First-principles data

| Formula | Theory | Remark | Computed forbidden gap width of the dielectric [eV] |
|---|---|---|---|
| a-Hf0.5Mg0.5O1.29N0.14/3C-SiC interface | dielectric-dependent PBE0 | a learned potential made the glass; this method failed its lab check | 5.290 |
| a-Ti0.9Mg0.1O1.9/InP interface | dielectric-dependent PBE0 | a learned potential made the glass; this method failed its lab check | 4.649 |
| amorphous MgO on SiGe3 | dielectric-dependent PBE0 | a learned potential made the glass; this method failed its lab check | 5.660 |